Within HSE06+D3, trirutile zinc tantalate is found to have a formation energy per atom of -2.62 eV per atom.
Rh2 Sb1 Y2 (Immm) was studied in HSE06 (remark: doubtful: it includes the strain energy of another functional's geometry), where its formation energy per atom equals -1.13 eV per atom.